{"formula": "Pt6WMg", "sg": "Fm-3m", "xc": "r2SCAN meta-GGA", "states at the Fermi level [per eV per atom]": 0.67}
{"formula": "ZrSr2O4", "sg": "Pbam", "case": "Sr interstitial", "xc": "r²SCAN with HSE06 band edges", "remark": "further charges may be stable", "zero phonon line (hole capture at charge +1) [eV]": 4.09, "relaxation energy (hole capture at charge +1) [eV]": 1.51, "mean phonon energy (hole capture at charge +1) [meV]": 45, "classical barrier to nonradiative capture (hole capture at charge +1) [eV]": 1.10, "emission peak if radiative (hole capture at charge +1) [eV]": 2.58, "emission width at 300 K (hole capture at charge +1) [eV]": 0.73}
{"formula": "PtPSe4", "sg": "C2/m", "xc": "r²SCAN+rVV10", "unscreened plasma energy of free electrons [eV]": 2.47, "least unscreened plasma energy over polarisations [eV]": 1.56, "lowest plasmon [eV]": 20.92, "sunlight absorbed by an opaque piece [%]": 59, "daylight through a 10 nm film [%]": 31, "width of hyperbolic range [eV]": 0.16}
{"formula": "InAuTe2", "sg": "I-42m", "xc": "HSE06 with spin–orbit coupling", "undoped Seebeck coefficient (a, 900 K) [μV/K]": -400, "undoped Seebeck coefficient (c, 900 K) [μV/K]": -595}
{"formula": "TaMg2N3", "sg": "Cmc21", "xc": "r2SCAN meta-GGA", "distance to the next valence band [eV]": 0.00}
{"formula": "Mn6NiRh", "sg": "P4/mmm", "xc": "r2SCAN meta-GGA", "permittivity at 633 nm (ε1)": 6.2, "permittivity at 633 nm (ε2)": 34}
{"formula": "In3PdIrHf3", "sg": "P-6", "case": "under biaxial strain of +2% in the (11-20) plane", "xc": "r2SCAN meta-GGA", "volume [Å³ per atom]": 20}
{"formula": "BaSr2Ti2O7", "sg": "I4/mmm", "case": "electrons", "xc": "r²SCAN with spin–orbit coupling", "highest power factor over relaxation time (300 K) [×10¹⁰ W/(m K² s)]": 9.8, "highest power factor over relaxation time (600 K) [×10¹⁰ W/(m K² s)]": 21, "highest power factor over relaxation time (900 K) [×10¹⁰ W/(m K² s)]": 31}